Calculated properties

HISS+SOC run on ordered Ge2SbTe2.5Se0.5 (No. 6) (remark: doubtful: it includes the strain energy of another functional's geometry) finished: mixing energy relative to Ge2SbSe3 and Ge2SbTe3 in the P21/m structure = -1.097 meV/atom